First-principles data

crystal, space group, case, functional, result
PaCl₅ (protactinium pentachloride), C2/c, "(001) slab, terminated by Cl over Cl and PaCl", r2SCAN+rVV10, outward shift δz of outer Cl atoms with respect to mid-slab 0.49 angstrom
Ti4N3, Cmmm, "(110) surface, ending in half a plane of N over 2 Ti", r²SCAN, outward shift δz of outer N atoms with respect to mid-slab -0.16 angstrom
Sr4AlRuO8, Cmmm, "(101) surface, ending in Sr4AlRuO8 over Sr4AlRuO8", r²SCAN, outward shift δz of outer Sr atoms with respect to mid-slab -0.12 angstrom; outward shift δz of outer Al atoms with respect to mid-slab -0.14 angstrom; outward shift δz of outer Ru atoms with respect to mid-slab -0.09 angstrom
InNiBa(201̄) surface, C2/m, terminated by Ba over In, r²SCAN, outward shift δz of outer Ba atoms with respect to mid-slab -0.27 angstrom
PbS₃(100) surface, P2₁/m, terminated by Pb over S, r2SCAN+rVV10, outward shift δz of outer Pb atoms with respect to mid-slab -0.10 angstrom
CoYSr₃O₆(011̄2) surface, R3̄c, terminated by a half layer of Co over O, r2SCAN+U, outward shift δz of outer Co atoms with respect to mid-slab -0.12 angstrom
chalcopyrite ZnSiAs2, I-42d, "(001) surface, ending in half a plane of As over ZnSi", r²SCAN, outward shift δz of outer As atoms with respect to mid-slab 0.12 angstrom
C8HN4O2Rb, P21/c, "(100) surface, ending in OH over RbCN2", r2SCAN+rVV10, outward shift δz of outer H atoms with respect to mid-slab -0.04 angstrom; outward shift δz of outer O atoms with respect to mid-slab 0.05 angstrom
Al₂Sr₃Si₂(013) surface, Immm, terminated by Sr over Al, r²SCAN, outward shift δz of outer Sr atoms with respect to mid-slab -0.24 angstrom
Ga₂NiTm(021) surface, Cmcm, terminated by Tm over Ga, r²SCAN, outward shift δz of outer Tm atoms with respect to mid-slab -0.13 angstrom
Al₂Ru₃B₂(010) surface, Cmmm, terminated by B over Ru, r²SCAN, outward shift δz of outer B atoms with respect to mid-slab -0.17 angstrom
Pd₂SrBaP₂(0001) surface, P3̄m1, terminated by a half layer of Ba over PdP, r²SCAN, outward shift δz of outer Ba atoms with respect to mid-slab -0.39 angstrom
PdYSi₂(210) surface, Pnma, terminated by Pd over Si, r²SCAN, outward shift δz of outer Pd atoms with respect to mid-slab -0.32 angstrom
InPtSr(101) surface, Pnma, terminated by SrPt over Sr, r²SCAN, outward shift δz of outer Pt atoms with respect to mid-slab -0.33 angstrom; outward shift δz of outer Sr atoms with respect to mid-slab 0.07 angstrom
AlBi₃O₆(110) surface, Cmc2₁, "terminated by O over Bi, O and Al", r²SCAN, outward shift δz of outer O atoms with respect to mid-slab -0.40 angstrom
Ge₅TeSe₄(510) surface, C2/m, terminated by Ge₅TeSe₄ over Ge₅TeSe₄, r²SCAN, outward shift δz of outer Se atoms with respect to mid-slab -0.04 angstrom; outward shift δz of outer Te atoms with respect to mid-slab 0.23 angstrom